Calculated properties

Compound, Symmetry, System, Method, Result
Ag2BeSnTe4, I-4, "light: 520, lifetime: 1, gap: HSE06, bands: semilocal", "a photovoltaic cell's simulation (drift-diffusion, with HSE06's gap and AMSET on r²SCAN's bands)", optical-to-electrical conversion efficiency under 520 nm laser irradiation 17.0 %; Voc under 520 nm laser irradiation 0.57 V; Isc per watt of incident laser power at 520 nm 399 mA/W; fill factor under 520 nm laser illumination 75 %
Al₄CN₂S, No. 121, -, DFT (PBEsol), bulk modulus 153 GPa